DFT results

Calculations on B₃GaN₄ (Imm2, no. 44) (pressure: 6 GPa) with r²SCAN+D4 (remark: doubtful) yield a hole effective mass (harmonic mean over directions) of 0.738 mₑ.
Calculations on C6H4F8N2O6 (P-1) (-0.8% biaxial strain in the (100) plane) with r²SCAN+rVV10 (remark: doubtful) yield a hole effective mass (harmonic mean over directions) of 4.658 mₑ.
Calculations on strontium orthoplumbate (I4/mmm, no. 139) with r²SCAN yield a hole effective mass (harmonic mean over directions) of 0.915 mₑ.
Calculations on CdCu₂Se₄Si (I4̄2m, no. 121) with GGA-PBEsol yield a hole effective mass (harmonic mean over directions) of 0.156 mₑ, a G_VRH of 25.62 GPa, a Hill Young's modulus EH of 68.51 GPa, an elastic stiffness coefficient c11 of 93.56 GPa and an elastic stiffness coefficient c12 of 61.86 GPa.